First-principles data

[r²SCAN] tetragonal Ni2ZrB2 (103) surface (space group I4/mmm), no spin: surface energy = 2.50 J/m2
[rigid-ion Morse (force field)] monoclinic SnZrO4 (001) surface (space group C2/c), 5.7 Å film: surface energy = 2.29 J/m2